DFT results

According to DFT (r2SCAN), ZrTi2Ga4 (I4/mmm) (remark: metallic, and in good metals electrons carry most of the heat) has an electronic contribution to the thermal conductivity at 300 K (Wiedemann–Franz law) of 21 W/m-K, a Pugh's ratio B/G of 1.63, a longitudinal sound velocity of 5.80 km/s, a transverse sound velocity of 3.37 km/s, a Debye velocity of 3.74 km/s, a characteristic Debye temperature Θ of 437 K and a κ_ph,min of 1.1 W/m-K.

At the DFT (r2SCAN) level, L12 ScPd3 (Pm-3m) (remark: metallic, and in good metals electrons carry most of the heat) shows an electronic contribution to the thermal conductivity at 300 K (Wiedemann–Franz law) of 66 W/m-K, a Pugh's ratio B/G of 2.76, a longitudinal sound velocity of 4.95 km/s, a transverse sound velocity of 2.45 km/s, a Debye velocity of 2.75 km/s, a characteristic Debye temperature Θ of 327 K and a κ_ph,min of 0.87 W/m-K.

At the DFT (r2SCAN) level, NbVMo2 (P4/mmm) (remark: metallic, and in good metals electrons carry most of the heat) shows an electronic contribution to the thermal conductivity at 300 K (Wiedemann–Franz law) of 140 W/m-K, a Pugh's ratio B/G of 3.39, a longitudinal sound velocity of 5.97 km/s, a transverse sound velocity of 2.75 km/s, a Debye velocity of 3.10 km/s, a characteristic Debye temperature Θ of 370 K and a κ_ph,min of 1.0 W/m-K.

At the DFT (r2SCAN) level, Ti2ZnGa (P4/mmm) (remark: metallic, and in good metals electrons carry most of the heat) shows an electronic contribution to the thermal conductivity at 300 K (Wiedemann–Franz law) of 31 W/m-K, a Pugh's ratio B/G of 1.68, a longitudinal sound velocity of 5.85 km/s, a transverse sound velocity of 3.37 km/s, a Debye velocity of 3.74 km/s, a characteristic Debye temperature Θ of 446 K and a κ_ph,min of 1.1 W/m-K.

According to DFT (r2SCAN), Hf3ZnN (Cmcm) (remark: metallic, and in good metals electrons carry most of the heat) has a κ_e at 300 K (Wiedemann–Franz, PBEsol) of 15 W/m-K, a Pugh's ratio B/G of 1.56, a longitudinal sound velocity of 4.90 km/s, a transverse sound velocity of 2.88 km/s, a Debye velocity of 3.19 km/s, a characteristic Debye temperature Θ of 374 K and a κ_ph,min of 0.92 W/m-K.

At the DFT (r2SCAN) level, ScNiGe (Pnma) (remark: metallic, and in good metals electrons carry most of the heat) shows an electronic contribution to the thermal conductivity at 300 K (Wiedemann–Franz law) of 22 W/m-K, a Pugh's ratio B/G of 1.94, a longitudinal sound velocity of 5.95 km/s, a transverse sound velocity of 3.29 km/s, a Debye velocity of 3.67 km/s, a characteristic Debye temperature Θ of 439 K and a κ_ph,min of 1.1 W/m-K.

According to DFT (r2SCAN), luberoite (Pt5Se4) (remark: metallic, and in good metals electrons carry most of the heat) has a κ_e at 300 K (Wiedemann–Franz, PBEsol) of 33 W/m-K, a Pugh's ratio B/G of 2.68, a longitudinal sound velocity of 4.12 km/s, a transverse sound velocity of 2.06 km/s, a Debye velocity of 2.31 km/s, a characteristic Debye temperature Θ of 258 K and a κ_ph,min of 0.65 W/m-K.

According to DFT (r2SCAN), Nb2VMo5 (I4/mmm) (remark: metallic, and in good metals electrons carry most of the heat) has an electronic contribution to the thermal conductivity at 300 K (Wiedemann–Franz law) of 150 W/m-K, a Pugh's ratio B/G of 2.48, a longitudinal sound velocity of 6.27 km/s, a transverse sound velocity of 3.21 km/s, a Debye velocity of 3.60 km/s, a characteristic Debye temperature Θ of 427 K and a κ_ph,min of 1.1 W/m-K.

At the DFT (r2SCAN) level, NbV2C2 (R-3m) (remark: metallic, and in good metals electrons carry most of the heat) shows an electronic contribution to the thermal conductivity at 300 K (Wiedemann–Franz law) of 43 W/m-K, a Pugh's ratio B/G of 1.84, a longitudinal sound velocity of 8.00 km/s, a transverse sound velocity of 4.49 km/s, a Debye velocity of 5.00 km/s, a characteristic Debye temperature Θ of 666 K and a κ_ph,min of 1.9 W/m-K.

According to DFT (r2SCAN), NbNi2Si2 (I4/mmm) (remark: metallic, and in good metals electrons carry most of the heat) has an electronic contribution to the thermal conductivity at 300 K (Wiedemann–Franz law) of 27 W/m-K, a Pugh's ratio B/G of 2.27, a longitudinal sound velocity of 6.91 km/s, a transverse sound velocity of 3.64 km/s, a Debye velocity of 4.07 km/s, a characteristic Debye temperature Θ of 518 K and a κ_ph,min of 1.4 W/m-K.

According to DFT (r2SCAN), Ir4Si5 (P21/m) (remark: metallic, and in good metals electrons carry most of the heat) has an electronic contribution to the thermal conductivity at 300 K (Wiedemann–Franz law) of 24 W/m-K, a Pugh's ratio B/G of 2.03, a longitudinal sound velocity of 5.58 km/s, a transverse sound velocity of 3.04 km/s, a Debye velocity of 3.39 km/s, a characteristic Debye temperature Θ of 414 K and a κ_ph,min of 1.1 W/m-K.

At the DFT (r2SCAN) level, Zr3AlN (Cmcm) (at 300 K) (remark: metallic, and in good metals electrons carry most of the heat; the lattice part leaves out scattering by electrons, so may be too high) shows an electronic contribution to the thermal conductivity at 300 K (Wiedemann–Franz law) of 23 W/m-K, an a-axis phonon thermal conductivity κ_ph of 18 W/m-K, a b-direction phonon thermal conductivity k_ph of 12 W/m-K and a LTC along the c-axis of 17 W/m-K.

At the DFT (r2SCAN) level, NbCu (Cmcm) (remark: metallic, and in good metals electrons carry most of the heat) shows an electronic contribution to the thermal conductivity at 300 K (Wiedemann–Franz law) of 25 W/m-K, a Pugh's ratio B/G of 3.48, a longitudinal sound velocity of 5.23 km/s, a transverse sound velocity of 2.38 km/s, a Debye velocity of 2.69 km/s, a characteristic Debye temperature Θ of 326 K and a κ_ph,min of 0.92 W/m-K.

According to DFT (r2SCAN), Ti3C2As (P63/mmc) (remark: metallic, and in good metals electrons carry most of the heat) has an electronic contribution to the thermal conductivity at 300 K (Wiedemann–Franz law) of 15 W/m-K, a Pugh's ratio B/G of 2.05, a longitudinal sound velocity of 7.81 km/s, a transverse sound velocity of 4.25 km/s, a Debye velocity of 4.74 km/s, a characteristic Debye temperature Θ of 613 K and a κ_ph,min of 1.7 W/m-K.

At the DFT (r2SCAN) level, Ca2NiSi3 (Fmmm) (remark: metallic, and in good metals electrons carry most of the heat) shows an electronic contribution to the thermal conductivity at 300 K (Wiedemann–Franz law) of 27 W/m-K, a Pugh's ratio B/G of 1.47, a longitudinal sound velocity of 6.86 km/s, a transverse sound velocity of 4.09 km/s, a Debye velocity of 4.53 km/s, a characteristic Debye temperature Θ of 498 K and a κ_ph,min of 1.1 W/m-K.

According to DFT (r2SCAN), V4NiGaC2 (P-6m2) (remark: metallic, and in good metals electrons carry most of the heat) has a κ_e at 300 K (Wiedemann–Franz, PBEsol) of 16 W/m-K, a Pugh's ratio B/G of 1.83, a longitudinal sound velocity of 7.41 km/s, a transverse sound velocity of 4.17 km/s, a Debye velocity of 4.64 km/s, a characteristic Debye temperature Θ of 616 K and a κ_ph,min of 1.7 W/m-K.

According to DFT (r2SCAN), ScTa2Ru3 (P4/mmm) (remark: metallic, and in good metals electrons carry most of the heat) has an electronic contribution to the thermal conductivity at 300 K (Wiedemann–Franz law) of 13 W/m-K, a Pugh's ratio B/G of 2.35, a longitudinal sound velocity of 5.27 km/s, a transverse sound velocity of 2.75 km/s, a Debye velocity of 3.07 km/s, a characteristic Debye temperature Θ of 364 K and a κ_ph,min of 0.95 W/m-K.

According to DFT (r2SCAN), Nb7P4 (C2/m) (remark: metallic, and in good metals electrons carry most of the heat) has a κ_e at 300 K (Wiedemann–Franz, PBEsol) of 7.8 W/m-K, a Pugh's ratio B/G of 1.89, a longitudinal sound velocity of 6.97 km/s, a transverse sound velocity of 3.88 km/s, a Debye velocity of 4.32 km/s, a characteristic Debye temperature Θ of 513 K and a κ_ph,min of 1.3 W/m-K.